r²SCAN predicts that trigonal Ga$_{6}$MgLa$_{2}$ (space group P$\bar{3}$m1) has an average Bader volume of La of 23.3 Å³, an average Bader volume of Mg of 6.9 Å³ and an average Bader volume of Ga of 22.8 Å³.
r²SCAN predicts that SnGeSi2 (space group I-42d) has a computed VBM–CBM gap of 0.74 eV.
r2SCAN+rVV10+SOC predicts that a neutral W-on-Se antisite (site 3 of 3) in W3VS5Se3 (space group Pm) (24-atom cell, from the pure elements) (remark: doubtful: it includes the strain energy of another functional's geometry) has a defect formation energy of 4.41 eV.
vdW-DF3-opt1 gives a (010)-oriented surface of monoclinic Ti$_{2}$Zr$_{2}$C$_{3}$ (space group C2/m) (4.8 Å film) a workfunction of 3.49 eV.
r²SCAN predicts that hexagonal CuBaP (space group P$\bar{6}$m2) (at 600 K) has an a-axis lattice thermal conductivity of 1.8 W/(m·K), a b-direction phonon thermal conductivity k$_{ph}$ of 1.8 W/(m·K) and a LTC along the c-axis of 2.6 W/(m·K).
r²SCAN predicts that monoclinic Zr$_{3}$Hf$_{2}$BN$_{4}$ (space group C2/m) has a formation energy from the elements of -1.78 eV/atom.
r²SCAN gives cubic AlKCs$_{2}$Cl$_{6}$ (space group Fm$\bar{3}$m) a lowest ω$_{opt}$(Γ) (< 0 if imaginary) of 32.81 cm-1, an average high-frequency dielectric constant of 2.593, a static refractive index n(0) averaged over directions of 1.610 and an extraordinary minus ordinary refractive index of 0.000.
r²SCAN predicts that monoclinic RuLaCa$_{2}$O$_{6}$ (space group Pc) (at 300 K) has a 50% quantile of the κ$_{L}$-weighted phonon frequency distribution for a 100 nm grain size of 57 cm-1 and a 90% quantile of the κ$_{L}$-weighted phonon frequency distribution for a 100 nm grain size of 267 cm-1.
r²SCAN gives orthorhombic CuPt$_{4}$Ni$_{3}$ (space group Pmma) a formation energy from the elements of -0.11 eV/atom.
MACE-MPA-0 (machine-learned potential) gives orthorhombic ZnCo$_{2}$ZrHf (space group Imm2) (+2.25% uniaxial strain along [010]) a strain energy of 3.516 meV per atom and a uniaxial stress (+ tensile, − compressive) of 3.103 GPa.
r²SCAN predicts that monoclinic Ga$_{2}$CaO$_{4}$ has a computed VBM–CBM gap of 3.79 eV.
evGW0@r2SCAN gives BeCd2Te3 (space group P3m1) (-1.2% biaxial strain in the (0001) plane) a computed VBM–CBM gap of 2.10 eV.
r2SCANh gives Fe2GeIn2O10PTh4 (space group P4mm, tetragonal) a computed VBM–CBM gap of 0.00 eV.
r²SCAN gives orthorhombic TbAsSe (space group Pnma) (at 300 K) a median v$_{g}$ (heat carriers, highest-κ direction) of 1.6 km/s and a median heat-carrier lifetime in the most thermally conductive direction of 9.9 ps.
r2SCAN+rVV10 predicts that I4/mmm Bi2O2Se(112) on P63/mmc WSe2(0001) has a work of separation W$_{sep}$ of 0.375 J m-2, a closest atomic contact across the interface of 3.36 Å and an interface dipole potential of 0.0168 eV.
BLYP gives cubic SrMg (space group Pm$\bar{3}$m) an atomic volume of 37.9 Å^3/atom.
r2SCAN+rVV10 gives hexagonal Bi$_{5}$MnNd$_{3}$ (space group P6$_{3}$/mcm) a Mn-site V$_{zz}$ of 0.35 ×10²¹ V/m², a (V$_{xx}$ − V$_{yy}$)/V$_{zz}$ at the Mn site of 0.00, an abs(C$_{Q}$) for Mn of 2.77 MHz and a highest pure quadrupole resonance frequency of manganese of 0.830 MHz.
r2SCAN+rVV10 with HSE06 band edges gives orthorhombic barium carbonate (101) with a spinel magnesium scandium sulfide (100) overlayer a valence band step from BaCO$_{3}$ to MgSc$_{2}$S$_{4}$ of 1.05 eV and a conduction band step from BaCO$_{3}$ to MgSc$_{2}$S$_{4}$ of -2.61 eV.
HSE06 + SOC predicts that p-type carriers in As1 Ca4 N1 Se1 (space group I4mm) has a maximum PF/τ at 300 K with a Seebeck coefficient of at least 100 μV/K in magnitude of 4.8 ×10¹⁰ W/(m K² s).
r²SCAN predicts that orthorhombic Np$_{2}$MgCaO$_{8}$ (space group Cmmm) has a magnetic moment of 0.00 Bohr magnetons per atom.
r2SCAN with HSE06 band edges gives Ce on Hf's site in HfTiO4 (space group P-1) (remark: further charges may be stable) a number of unpaired electrons per defect of charge +2 of 0.00, a number of unpaired electrons per defect of charge 0 of 0.00 and a number of unpaired electrons per defect of charge -1 of 1.
r²SCAN predicts that tetragonal Ni$_{4}$VNb$_{4}$P$_{4}$ (space group I4/m) has an electronic DOS at the Fermi energy of 0.45 per eV per atom.
HSE gives hexagonal AlCa$_{3}$Na$_{3}$P$_{4}$ (space group P6$_{3}$mc) a computed VBM–CBM gap of 1.91 eV.
r²SCAN gives triclinic W$_{2}$AgCaO$_{8}$ (space group P$\bar{1}$) an elastic constant C$_{45}$ of 2.5 GPa, an elastic constant C$_{46}$ of -16.2 GPa and an elastic constant C$_{56}$ of -5.1 GPa.